First-principles data

| formula | symmetry | method | CIE L* | CIELAB red-green coordinate a* | CIE b* | C* |
|---|---|---|---|---|---|---|
| Pd6CuZn5 intermetallic | Cmmm, orthorhombic | r²SCAN | 80 | 2 | 4 | 4 |
| CaSc5Pt6 intermetallic | Cmmm, orthorhombic | r²SCAN | 79 | -5 | 25 | 26 |
| barium magnesium antimonide Ba3Mg2Sb4 | C2/m, monoclinic | r2SCAN+rVV10 | 67 | 0.00 | -4 | 4 |
| L21 Cu2ZnAl | Fm-3m, cubic | r²SCAN | 82 | -2 | -3 | 4 |
| Li3Pb intermetallic | Fm-3m, cubic | r²SCAN | 47 | 54 | -33 | 64 |
| Mn2RhPt intermetallic | I4/mmm, tetragonal | r²SCAN | 84 | -5 | 0.00 | 5 |
| Ba2Pt2Zn | Fdd2 | r²SCAN | 71 | 4 | 4 | 6 |
| Ca2Cu4InSn3 intermetallic | P-4m2, tetragonal | r²SCAN | 78 | 6 | 11 | 12 |